Calculated properties

* PtAuCu₆ [Fm3̄m, cubic]: PET-OMAD-S (machine-learned potential) mean linear thermal expansivity at 300 K 15.46 ppm/°C, Grüneisen constant γ at 300 K 2.530, molar heat capacity at constant pressure and 300 K 196.80 J/(mol K), standard entropy at 298.15 K 281.76 J/(mol K)
* LiLaS₂ [P3m1, trigonal]: a learned potential, harmonic, at constant volume, on a structure that the potential relaxed and DFT didn't harmonic phonon heat capacity at 298 K calculated with a machine-learned potential 91.2 J/(mol K)
* TiInN₂ [P4/mmm, tetragonal]: DFT-PBEsol mean linear thermal expansivity at 300 K 12.37 ppm/°C, Grüneisen constant γ at 300 K 2.547, molar heat capacity at constant pressure and 300 K 85.48 J/(mol K), standard entropy at 298.15 K 89.52 J/(mol K)
* SrZnAsF [P4/nmm]: DFT-PBEsol lowest zone-center optical phonon frequency (negative if imaginary) 74.59 cm-1, mean linear thermal expansivity at 300 K 16.63 ppm/°C, Grüneisen constant γ at 300 K 1.408, molar heat capacity at constant pressure and 300 K 96.00 J/(mol K), standard entropy at 298.15 K 136.56 J/(mol K)
* Hf₅NiSb₃ [P6₃/mcm, hexagonal]: PET-OMat corrected by r²SCAN, by thermodynamic integration melting point 1705 K, ΔH_fus (DFT-corrected potential) 215.1 kJ/mol, volume change on melting (DFT-corrected potential) 8.5 %
* ordered InP₀.₅Sb₀.₅ [P4̄m2, tetragonal]: PET-OMAD-S (machine-learned potential) lowest zone-center optical phonon frequency (negative if imaginary) 49.19 cm-1, mean linear thermal expansivity at 300 K 6.643 ppm/°C, Grüneisen constant γ at 300 K 0.776, molar heat capacity at constant pressure and 300 K 47.28 J/(mol K), standard entropy at 298.15 K 77.72 J/(mol K)
* Nd(OH)₃·H₂O [P2₁/m, monoclinic]: a learned potential, harmonic, at constant volume, on a structure that the potential relaxed and DFT didn't harmonic phonon heat capacity at 298 K calculated with a machine-learned potential 133 J/(mol K)
* LiH₃SO₅ [P1, triclinic]: a learned potential, harmonic, at constant volume, on a structure that the potential relaxed and DFT didn't harmonic phonon heat capacity at 298 K calculated with a machine-learned potential 126 J/(mol K)